{"formula": "(101) Na4Pd2O surface", "sg": "P4/nmm, tetragonal", "xc": "r2SCAN", "work function [eV]": 2.5}